First-principles data

Calculations on Sr2MnNbO6 (I4/mmm) with r²SCAN yield a total moment μ_tot of 0.00 μB per formula unit.
Calculations on CoAu6In2 (#12) with r²SCAN (remark: another spin order may be lower) yield a net magnetic moment of 1.91 μB/formula unit.
Calculations on Mo2TeSe3 (#156) with r2SCAN+D4 yield a total spin moment of 0.00 μB/formula unit.
Calculations on CaLa12Ni6 (#204) with r²SCAN yield a total magnetic moment of 1.65 μB per formula unit.
Calculations on BaSr5As3 (#15) with r²SCAN yield a total spin moment per formula unit of 0.00 μB.
Calculations on AlCrCl6 (#5) with r2SCAN+U+rVV10 (remark: the magnetic order is undecided) yield a magnetic moment per formula unit of 3.00 μB.
With GGA-PBE, we obtain for Al2MnCu (#123) (remark: other calculations of this phase find no net moment) a total spin moment of 2.25 μB per formula unit.
With PBE+D3(BJ), we obtain for BiVS4 (P2/m) a net moment per formula unit of 0.11 μB.